First-principles data

Crystal, Symmetry, Functional, Remark, Result, experiment
CuPd4Mg5, P4/mmm, r²SCAN, -, energy above the convex hull 13 meV/atom; E_coh per atom 3.47 eV atom⁻¹; density of states at the Fermi level 0.36 per eV per atom; bare electronic specific heat coefficient γ 8.4 mJ/(mol K²); crystal density 6.50 g/cm3, -
In3AuCa2, Pmm2, r²SCAN, -, energy above the convex hull 44 meV/atom; E_coh per atom 3.10 eV atom⁻¹; density of states at the Fermi level 0.31 per eV per atom; bare electronic specific heat coefficient γ 4.44 mJ/(mol K²); crystal density 6.74 g/cm3; E_form (SOC) -0.644 eV atom⁻¹, -
NbVW, Imma, r²SCAN, -, energy above the convex hull 13 meV/atom; E_coh per atom 6.43 eV atom⁻¹; density of states at the Fermi level 0.45 per eV per atom; bare electronic specific heat coefficient γ 3.18 mJ/(mol K²); crystal density 11.16 g/cm3; E_form (SOC) -0.060 eV atom⁻¹, -
Rb3LiCa2F9, P-3m1, r²SCAN, -, energy above the convex hull 66 meV/atom; E_coh per atom 4.31 eV atom⁻¹; density of states at the Fermi level 0.72 per eV per atom; bare electronic specific heat coefficient γ 25.3 mJ/(mol K²); crystal density 3.52 g/cm3, -
In3Au2AgY2Ca, Amm2, r²SCAN, -, energy above the convex hull 4 meV/atom; E_coh per atom 3.76 eV atom⁻¹; density of states at the Fermi level 0.42 per eV per atom; bare electronic specific heat coefficient γ 9.00 mJ/(mol K²); crystal density 8.52 g/cm3; E_form (SOC) -0.745 eV atom⁻¹, -
RuCa3, Pnma, r²SCAN, -, energy above the convex hull 112 meV/atom; E_coh per atom 3.02 eV atom⁻¹; density of states at the Fermi level 0.58 per eV per atom; bare electronic specific heat coefficient γ 5.48 mJ/(mol K²); crystal density 3.20 g/cm3, -
CuLa2Te4, P2_1, r2SCAN+rVV10, -, energy above the convex hull 39 meV/atom; E_coh per atom 4.60 eV atom⁻¹; density of states at the Fermi level 0.07 per eV per atom; bare electronic specific heat coefficient γ 1.19 mJ/(mol K²); crystal density 6.69 g/cm3; E_form (SOC) -1.362 eV atom⁻¹, "Cu0.5LaTe2 (alloy, orthorhombic, Pbcm): density = 6.84 g/cm³ (X-ray density)"
TcTl2KI8, P2/m, r2SCAN+rVV10, -, energy above the convex hull 63 meV/atom; E_coh per atom 2.56 eV atom⁻¹; density of states at the Fermi level 0.55 per eV per atom; bare electronic specific heat coefficient γ 15.6 mJ/(mol K²); crystal density 5.46 g/cm3; E_form (SOC) -0.540 eV atom⁻¹, -
HgEr, Pm-3m, r²SCAN, 4f levels left out, energy above the convex hull 0.0 meV/atom; density of states at the Fermi level 0.61 per eV per atom; bare electronic specific heat coefficient γ 2.86 mJ/(mol K²); crystal density 12.51 g/cm3; E_form (SOC) -0.612 eV atom⁻¹, -
CaSr7N3, P3m1, r2SCAN+rVV10, -, energy above the convex hull 40 meV/atom; E_coh per atom 3.33 eV atom⁻¹; density of states at the Fermi level 0.28 per eV per atom; bare electronic specific heat coefficient γ 7.3 mJ/(mol K²); crystal density 3.31 g/cm3, -
Zr2AgS4, Fd-3m, r²SCAN, -, energy above the convex hull 49 meV/atom; E_coh per atom 5.21 eV atom⁻¹; density of states at the Fermi level 0.51 per eV per atom; bare electronic specific heat coefficient γ 8.47 mJ/(mol K²); crystal density 4.51 g/cm3, -
CaAu2GaSn, P4/nmm, r²SCAN, -, energy above the convex hull 24 meV/atom; E_coh per atom 3.56 eV atom⁻¹; density of states at the Fermi level 0.40 per eV per atom; bare electronic specific heat coefficient γ 4.75 mJ/(mol K²); crystal density 9.31 g/cm3; E_form (SOC) -0.563 eV atom⁻¹, -
Al4CrHf, Pmma, r²SCAN, -, energy above the convex hull 255 meV/atom; E_coh per atom 4.15 eV atom⁻¹; density of states at the Fermi level 0.39 per eV per atom; bare electronic specific heat coefficient γ 5.46 mJ/(mol K²); crystal density 5.65 g/cm3; E_form (SOC) -0.112 eV atom⁻¹, -
SrAl3Si, I4mm, r²SCAN, -, energy above the convex hull 51 meV/atom; E_coh per atom 3.71 eV atom⁻¹; density of states at the Fermi level 0.33 per eV per atom; bare electronic specific heat coefficient γ 3.90 mJ/(mol K²); crystal density 3.08 g/cm3, -
SnCu4Sr2As3, P-4m2, r²SCAN, -, energy above the convex hull 35 meV/atom; E_coh per atom 3.66 eV atom⁻¹; density of states at the Fermi level 0.32 per eV per atom; bare electronic specific heat coefficient γ 7.6 mJ/(mol K²); crystal density 6.62 g/cm3; E_form (SOC) -0.558 eV atom⁻¹, -
Ni2ZrAs, P6_3/mmc, r²SCAN, -, energy above the convex hull 72 meV/atom; E_coh per atom 5.13 eV atom⁻¹; density of states at the Fermi level 0.73 per eV per atom; bare electronic specific heat coefficient γ 6.84 mJ/(mol K²); crystal density 8.28 g/cm3, -